## Al₄Cu₇CoMn₄ (No. 215)
PBEsol results
conventional cell volume: 196.8 Å³
number of formula units Z: 1

## Cu₂Y₃ (No. 65)
PET-OMAD-S (machine-learned potential) results
volume of the unit cell (Z = 2): 230.8 Å³